Simulation summary

When cubic Na2LiAlH6 (Fm-3m, #225) is calculated with HSE06, the conventional cell volume is 389.6 Å³, the number of formula units Z is 4 and the volume per atom is 9.740 Å³.

We ran PET-OMat-S (machine-learned potential) on orthorhombic Yb2AgRu3Si4 (C222, #21) and found that its cell volume is 334.7 Å³, its number of formula units Z is 2 and its volume per atom is 16.73 Å³.

When monoclinic Cd3HgTe4 (Pm, #6) is calculated with PBE, the volume of the unit cell is 291.5 Å³ and the number of formula units Z is 1.

We ran r²SCAN+rVV10 on monoclinic TaTeBr9 (P21/m, #11) and found that its cell volume (Z = 2) is 719.6 Å³.

We ran r2SCAN on monoclinic LiBeN (P21/c, #14) and found that its volume of the conventional unit cell is 94.92 Å³ and its number of atoms in the cell is 12.

We ran HSE06 on tetragonal GeSiS4 (I-4, #82) and found that its cell volume V (12 atoms) is 281.4 Å³ and its volume per atom is 23.45 Å³.

When CdGa3 (Cmmm) is calculated with SevenNet-0 (machine-learned potential), the cell volume V (8 atoms) is 162.7 Å³.

We ran rigid-ion Morse (force field) on orthorhombic Li4SiO4 (Cmcm, #63) and found that its unit cell volume is 332.3 Å³, its number of atoms in the cell is 36 and its volume per atom is 9.231 Å³.

We ran r2SCAN on LaIn2BiSe4 (P2/m) and found that its cell volume V is 244.7 Å³, its number of formula units Z is 1 and its volume per atom is 30.59 Å³.

When tetragonal Nb5Cu2 (I4/mmm, #139) is calculated with PET-OMat-S (machine-learned potential), the unit cell volume (Z = 2) is 233.6 Å³.

When hexagonal KTe (P63/mmc, #194) is calculated with r2SCAN, the unit-cell volume is 336.8 Å³, the number of atoms in the cell is 8 and the volume per atom is 42.10 Å³.

We ran PBEsol on monoclinic K2AuI5 (C2/m, #12) and found that its volume of the unit cell is 655.8 Å³, its number of formula units Z is 2 and its volume per atom is 40.99 Å³.

When hieratite (K2SiF6) is calculated with PBEsol, the cell volume V (36 atoms) is 529.2 Å³.

We ran r2SCAN on monoclinic Ra3N2(CN2)2 (C2/m, #12) and found that its conventional cell volume is 459.8 Å³, its number of formula units Z is 2 and its volume per atom is 20.90 Å³.

We ran r2SCAN on rhombohedral AuOCl (R-3, #148) and found that its cell volume (hexagonal axes) is 1049 Å³ and its number of atoms in the cell is 54.

When rhombohedral Tl6WO12 (R-3, #148) is calculated with PET-OMat-S (machine-learned potential), the volume of the unit cell (hexagonal axes, Z = 3) is 814.3 Å³ and the volume per atom is 14.29 Å³.

We ran PBEsol on VPd3 (Pm-3m) (remark: not the ground state) and found that its unit cell volume is 56.65 Å³, its number of formula units Z is 1 and its volume per atom is 14.16 Å³.

We ran PBEsol on orthorhombic AgPt2CoAl4 (Cmmm, #65) and found that its conventional cell volume (16 atoms) is 222.9 Å³.

When La2AgSi (Fm-3m) is calculated with PET-OMAD-S (machine-learned potential), the cell volume (Z = 4) is 403.7 Å³.

We ran r2SCAN on Cu2SnSSe2 (Cmc21) and found that its cell volume is 532.0 Å³, its number of atoms in the cell is 24 and its volume per atom is 22.16 Å³.

We ran r2SCAN on orthorhombic Mg2BeO3 (Pnma, #62) and found that its unit-cell volume (24 atoms) is 210.7 Å³.

When Ca2LiAuIn4 (Amm2) is calculated with PBEsol, the unit cell volume (Z = 2) is 371.3 Å³.

When KNaTl2Si2 (P4mm) is calculated with LDA, the conventional cell volume is 157.0 Å³ and the number of formula units Z is 1.

When tetragonal Ga2GeTe (I-42d, #122) is calculated with r²SCAN+rVV10, the unit cell volume (16 atoms) is 419.2 Å³.